r2SCAN run on Cu₂Ga₂Te₃S (C2) finished: frequency of the lowest Γ-point optical mode (negative values denote imaginary frequencies) = 63.37 cm⁻¹
r2SCAN+rVV10 run on AsIF₈ (C2/c) finished: mean Bader effective charge QB of As = 3.25 e, mean Bader effective charge QB of I = 1.98 e, mean Bader effective charge QB of F = -0.65 e
HSE06 run on MgSe2O5 (Pbcn), Pm on Mg's site (remark: 4f levels left out) finished: E(1+/1−) - E_VBM = 3.09 eV, E_CBM - E(1+/1−) = 1.31 eV
HSE06 run on K₄Na₂Pd(HIO₆)₂·8H₂O (P1̄) finished: computed Eg^dir = 3.90 eV, bandgap calculated with spin–orbit coupling (SOC) = 3.78 eV, computed lowest direct bandgap including spin-orbit interaction = 3.80 eV